DFT results

Compound & Symmetry & Theory & Result \\
\hline
rhombohedral Mg3TeO6 (magnesium orthotellurate) & R-3, No. 148 & r2SCAN+rVV10 & unit-cell volume (hexagonal axes) 655.8 Å³; number of atoms in the cell 60 \\
hexagonal SiSb & P6_3/mmc, No. 194 & r2SCAN & unit-cell volume 239.1 Å³; number of formula units Z 4 \\
orthorhombic Mn6FeCo5 & Immm, No. 71 & r2SCAN & unit-cell volume (Z = 2) 284.4 Å³ \\
AlB2-type niobium diboride & P6/mmm, No. 191 & PET-OMat-S (machine-learned potential) & unit-cell volume (Z = 1) 28.05 Å³ \\